Simulation summary

When silver zinc tin telluride (Ag2ZnSnTe4) (space group No. 82) (ε_biax = +0.75% in the (001) plane) is calculated with DFT (r2SCAN), the out-of-plane strain normal to (001) is -1.021 %.

We ran DFT (r2SCAN) on Li2ClI (space group No. 122) (ε_biax = +1.5% in the (001) plane) and found that its out-of-plane strain normal to (001) is -2.028 %.

We ran DFT (r2SCAN) on NiPtCu8 (space group P4/m) (+1.6% biaxial strain in the (001) plane) and found that its out-of-plane strain normal to (001) is -2.419 %.